Crystal; Symmetry; Functional; Cell volume (20 atoms) [Å³]; Volume per atom [Å³]
La2PtSn2; C2/m; PET-OMAD-S (machine-learned potential); 527.5; 26.37